Calculated properties

According to PET-OMAD-S (machine-learned potential), In4N3As (Pmm2, orthorhombic) has a formation energy of 0.1 eV per atom. According to HISS, VFeSb (P6_3/mmc, hexagonal) (under uniaxial strain of -1.5% in the [1-100] direction) (remark: doubtful) has a magnetic moment of 0.9 μB per atom. At the EAM (force field) level, W2Pd2AgAu (Imma, orthorhombic) (pressure: 4 GPa) shows a volume of 16 Å³ per atom. At the r2SCAN+rVV10 level, C17H13NO4Ti (P2_1, monoclinic) shows an energy above hull of 254 meV/atom, a cohesive energy of 5.37 eV/atom and a density of 1.68 g/cm³. At the DFT (r2SCAN) level, Sn5C4O (Immm, orthorhombic) (biaxially strained by +3% in the (001) plane, cell otherwise fixed) (remark: doubtful) shows an energy relative to the unstrained cell of 27.02 meV/atom. At the hybrid DFT (HSE06) level, a vacant oxygen site (Va_O) in amorphous O71.43Ta28.57 (avg. over sites) (remark: this method missed its lab check; a learned potential made the glass; only 2 of 12 sites gave a value) shows a vertical level above valence band (charge +2 to +1) of 4.72 eV, a vertical level below conduction band (charge +2 to +1) of 0.13 eV, a vertical level above valence band (charge -1 to -2) of 4.93 eV and a vertical level below conduction band (charge -1 to -2) of -0.05 eV. According to DFT (r2SCAN), LaCrAl11 (C2/m, monoclinic) has a volume of 17 Å³ per atom. According to DFT (PBEsol), ordered LiMg0.5Cd0.5Bi (P-4m2, tetragonal) has a volume of 26 Å³ per atom. According to DFT (r2SCAN), TbFeAl4 (P2_1/m, monoclinic) has a volume of 17 Å³ per atom. According to r2SCAN+rVV10, the antifluorite Li2O(111)/tetragonal CuInS2(101) interface has a work of separation of 0.488 J/m², a shortest distance across of 2.07 Å and an interface dipole of -2.19 eV. At the hybrid DFT (HSE06) level, In4SnGeS2 (I-4) shows a calculated band gap of 0.4 eV. According to DFT (r2SCAN), the (10-11) surface of CaAl2Sb2O7 (R32) has a surface energy of 0.7 J/m². According to DFT-LDA, TaW2Mo3 (I4/mmm, tetragonal) has a density of states within about 0.4 eV of the Fermi level of 0.477 states/eV per atom. According to DFT (r2SCAN), AgRuO4 (P-1, triclinic) has a mean spins with what they induce (Ru) of 1.16 μB. According to r2SCAN+U, Sr2Cu(AsO4)2 (C2/m, monoclinic) has a formation energy of -2.1 eV per atom. At the PET-OMAD-S (machine-learned potential) level, Cd6S5Se (R3m) shows a lowest optical phonon at the zone centre (negative if imaginary) of 22.57 cm⁻¹, a mean lattice thermal conductivity at 300 K of 6.906 W/(m K), a lattice thermal conductivity across the c axis at 300 K of 6.977 W/(m K), a lattice thermal conductivity along the c axis at 300 K of 6.764 W/(m K) and a mean lattice thermal conductivity at 300 K with a single isotope of each element of 7.135 W/(m K). At the DFT (r2SCAN) level, Ca4AgAu3 (I4/mmm, tetragonal) shows a bulk modulus of 52 GPa. At the hybrid DFT (HSE06) level, wurtzite aluminium phosphide (P6_3mc, hexagonal) shows a calculated smallest direct gap of 3.230 eV. Experiment gives AlP (zincblende, F-43m) a smallest direct gap of 3.63 eV (at zone centre, extrapolated to 0 K). At the DFT (r2SCAN) level, CaZn (Cmcm) shows a highest mode slope of 7.6 cm-1/GPa, a highest mode Gruneisen parameter of 1.41, a least Gruneisen parameter of modes from 50 cm-1 of 0.8 and a bulk modulus of 34 GPa. According to r2SCAN+rVV10, BaAgInTe3 (P21/m) has an elastic constant (C11) of 39.0 GPa, an elastic constant (C12) of 23.8 GPa, an elastic constant (C13) of 26.2 GPa, an elastic constant (C22) of 64.5 GPa, an elastic constant (C23) of 28.7 GPa and an elastic constant (C33) of 72.8 GPa. According to DFT (PBEsol), Ca2Pd3Sb2(100) surface (C2/m, monoclinic) (9.9 Å thin film) has a work function of 3.7 eV. At the r2SCAN+D3(BJ)-ATM level, Na3AlAs2 (Ibam, orthorhombic) shows a volume of 23 Å³ per atom. At the DFT (r2SCAN) level, Lu2CN (P4/mmm, tetragonal) shows a bulk modulus of 162 GPa. At the HSE06+SOC level, holes in AlVO4 (Cmcm) shows a highest power factor over relaxation time (with a coefficient of at least 100 microvolt per K, 300 K) of 6.7 ×10¹⁰ W/(m K² s).